Calculated properties

[DFT-PBEsol] KRb3SeSO6 (No. 156): volume of the unit cell = 239.4 Å³, number of formula units Z = 1
[r2SCAN+rVV10] LaAgBi2 (No. 129): volume of the unit cell (8 atoms) = 224.6 Å³
[DFT (r2SCAN)] UO2 (Immm): volume of the unit cell (6 atoms) = 81.72 Å³
[DFT (r2SCAN)] Na2BaHgSb2 (No. 156): volume of the unit cell = 180.3 Å³, number of atoms in the cell = 6
[DFT-PBEsol] HfTiCSi (Pmn21): volume of the unit cell = 107.8 Å³, number of atoms in the cell = 8
[DFT-PBEsol] B6PN5 (No. 157): volume of the unit cell = 81.30 Å³, number of atoms in the cell = 12
[PBE+D3(BJ)] ZnSnO2 (No. 99): volume of the unit cell = 67.28 Å³, number of atoms in the cell = 4
[DFT (LDA)] Ga2Se2Te (No. 166): volume of the unit cell (hexagonal axes) = 336.6 Å³, number of atoms in the cell = 15, volume per atom = 22.44 Å³
[HSE06+D3] BiTeBr (No. 11): volume of the unit cell (Z = 2) = 220.1 Å³
[DFT (LDA)] RbMgTlF4 (No. 107): volume of the unit cell = 210.9 Å³, number of formula units Z = 2
[r2SCAN+U] Cu2O(SO4) (No. 96): volume of the unit cell (32 atoms) = 347.2 Å³
[DFT (r2SCAN)] MgCdZn6O8 (No. 8): volume of the unit cell = 396.2 Å³, number of formula units Z = 2
[DFT-PBEsol] Li3MgW2Pd18 (No. 107): volume of the unit cell = 690.7 Å³, number of atoms in the cell = 48
[r2SCAN+rVV10] CsIn4Cl5 (No. 12): volume of the unit cell = 665.8 Å³, number of formula units Z = 2
[r2SCAN+rVV10] Ba7B4S13 (No. 15): volume of the unit cell = 2461 Å³, number of atoms in the cell = 96
[PBE+D3(BJ)] 1T-PtSe2 (P-3m1): volume of the unit cell = 59.20 Å³, number of formula units Z = 1, volume per atom = 19.73 Å³
[HSE06+D3] CdGaSbS (No. 160): volume of the unit cell (hexagonal axes, 12 atoms) = 313.3 Å³
[GFN1-xTB (tight binding)] In2Al3NP4 (No. 160): volume of the unit cell (hexagonal axes, Z = 3) = 653.0 Å³
[DFT (r2SCAN)] CuInSn (No. 216): volume of the unit cell = 255.9 Å³, number of formula units Z = 4
[DFT (r2SCAN)] V2Fe3Si (No. 194): volume of the unit cell (12 atoms) = 145.0 Å³
[r2SCAN+U] AlVO3 (No. 161): volume of the unit cell (hexagonal axes, 30 atoms) = 279.9 Å³
[r2SCAN+rVV10] NbSn3S7Se (No. 156): volume of the unit cell (Z = 1) = 270.7 Å³
[DFT (LDA)] Cu2PbSnSe5 (No. 156): volume of the unit cell (Z = 1) = 186.4 Å³, volume per atom = 20.71 Å³
[DFT (r2SCAN)] LiGa3P2Se2 (No. 115): volume of the unit cell = 173.0 Å³, number of formula units Z = 1, volume per atom = 21.63 Å³
[HSEsol] HfTiCr6C4N4 (No. 2): volume of the unit cell = 137.3 Å³, number of formula units Z = 1
[DFT (r2SCAN)] Na2(HF2)F2 (P2/m): volume of the unit cell = 90.93 Å³, number of formula units Z = 1
[DFT (r2SCAN)] Ti3N (No. 74): volume of the unit cell = 221.9 Å³, number of formula units Z = 4
[r2SCAN+rVV10] InAsTe2 (No. 166): volume of the unit cell (hexagonal axes, 12 atoms) = 337.4 Å³
[DFT-PBEsol] Ta2NbCN2 (No. 8): volume of the unit cell (24 atoms) = 259.9 Å³
[DFT-PBEsol] Cu3AgO4 (Fmmm): volume of the unit cell = 369.3 Å³, number of formula units Z = 4
[TPSS] Al3PAs2 (No. 44): volume of the unit cell (12 atoms) = 268.2 Å³, volume per atom = 22.35 Å³
[DFT-PBE] ScGe2NbO6 (No. 38): volume of the unit cell (20 atoms) = 280.7 Å³